[HSE06@PBE] fluorite-type SrCl2 [Fm-3m], +3% equibiaxial strain in (001): calculated minimum vertical band gap = 6.598 eV; vs lab value: unstrained SrCl2 (Fm-3m): band gap = 7.5 eV
[GGA-PBEsol] LuCd2 [P6/mmm]: electron-phonon-coupling-weighted log-average phonon energy = 8.6 meV, clean-limit London penetration depth = 39 nm, superconducting coherence length in the clean limit = 3460 nm, product λ⟨ω²⟩ of EPC constant and mean square phonon frequency = 40 meV²
[r2SCAN+rVV10] Y2S3 [Ia-3], nonmagnetic calculation: formation enthalpy = -2.42 eV/atom; vs lab value: Y2S3 (P21/m): formation enthalpy = -1180 kJ/mol (298 K)
[r2SCAN+U] LiMnFe4O8 [C2/m]: volume = 10.4 A^3/atom